First-principles data

Task: estimate the DFT (PBEsol) result for Pb2BaTl2Te4 (C2/m).
Answer: average of the 14 shortest interatomic distances from the Tl site 3.908 angstrom